crystal & symmetry & case & functional & result \\
\hline
ordered Sr$_{0.5}$Ca$_{0.5}$O$_2$ & C2/m & (100) surface, O termination above O and SrCa & r2SCAN meta-GGA & specific surface energy 0.47 J m⁻² \\
Cs$_3$PaSe$_3$ & C2/m & - & r²SCAN+rVV10 & μ$_{0M}$ 0.040 T \\
Cr$_4$AlC$_2$P & P$\bar{6}$m2 & - & r2SCAN meta-GGA & EFG V$_{zz}$ (P) -4.95 ×10²¹ V/m²; asymmetry parameter of the electric field gradient at P 0.25 \\
Ni$_4$GeAs & Pnma & (001) surface, no spin & r2SCAN meta-GGA & specific surface energy 1.31 J m⁻² \\